Computed values

With r2SCAN+rVV10, we obtain for Li₄P₂O₈·4H₂O (P2₁/c) a volume of 9.2 Å³/atom.
With r2SCAN+U, we obtain for quadruple perovskite TmCu3Fe4O12 (Im-3) a formation energy per atom of -1.61 eV per atom.
Calculations on Cs₄AuHCl₂ (P2/m) with r2SCAN+rVV10 yield an electron band mass of 0.56 m_e.
Calculations on Cd₂SiAs₄ (Pnma) with r2SCAN shifted to the HSE06 gap yield a computed energy difference ΔE (absorption onset minus band gap) of 0.40 eV, a direct optical absorption onset E_onset at 10 μm⁻¹ of 1.92 eV, a direct absorption coefficient at 589 nm of 14 per μm and a theoretical maximum power conversion efficiency of a 0.5 μm thick solar cell from direct absorption of 18.3 %.
With HSE06 hybrid DFT, we obtain for Ag₂UO₂F₄ (C2/m) a computed bandgap energy of 3.62 eV.
Calculations on ScTiAl₂ (P4/mmm) with r2SCAN meta-GGA yield a C11 of 147 GPa, a C12 of 72.2 GPa, a C13 of 71.9 GPa, a C33 of 107 GPa, a C44 of 103 GPa and a C66 of 57.8 GPa.
Calculations on Ca on Nd's site in Nd(SO4)(OH) (P21/c) with HSE06 hybrid DFT (remark: further charges may be stable; 4f levels left out) yield an E(-/0) - E_VBM of 0.98 eV and an E_CBM - E(-/0) of 6.40 eV.
Calculations on YMn₂AlZr₂N₆ (Cm) with r2SCAN meta-GGA yield a computed bandgap energy of 1.72 eV.